Computed values

Formula & Space group & Case & Method & Remark & Result \\
\hline
antimony telluride monolayer on a tantalum(110) electrode & - & - & r2SCAN+rVV10 & the sheet didn't stay whole & work per unit area to rigidly separate the interface 3.82 J/m²; interface distance d 2.20 angstrom; contact work function 4.90 eV; vacuum level shift on adding the 2D layer -0.460 eV \\
SrSbAs$_2$ & No. 12 & - & r2SCAN+D3(BJ) & doubtful: the gap is so narrow that the bands may be inverted & hole eff. mass (directional harmonic avg.) 0.404 m0 \\
Nb$_2$TaB$_6$ & No. 191 & - & DFT-r2SCAN & - & 5d-projected electron count per Ta site in the occupied bands 3.9; occupied Ta 5d band center relative to the Fermi level -4.88 eV; 4d-projected electron count per Nb site in the occupied bands 4.1; occupied Nb 4d band center relative to the Fermi level -4.61 eV; 2p-projected electron count per B site in the occupied bands 2.5; occupied B 2p band center relative to the Fermi level -6.42 eV \\
C16H12N8Te2 & P-1 & - & r2SCAN+D3(BJ) & - & mean atomic volume 11.2 A^3/atom \\
Ca$_4$GeN$_4$(10$\bar{1}$) surface & No. 14 & top layer Ge, then N & DFT-r2SCAN & - & filled surface-state level above E$_v$ 0.14 eV; surface LUMO depth below the bulk conduction band minimum 0.13 eV; directionally averaged tensile surface stress -0.6 N/m \\
InZr$_2$C MAX phase & - & - & optB86b-vdW & - & mean atomic volume 18.2 A^3/atom \\
AlNb$_2$C & No. 160 & - & DFT-HSE06 & - & lowest zone-centre optic mode frequency (negative when imaginary) 179.3 cm-1 \\
CaLaPdZn & Amm2 & - & DFT-r2SCAN & - & interband contribution to ε$_2$ at 3 eV 7.1; interband contribution to ε$_2$ at 5 eV 4.6 \\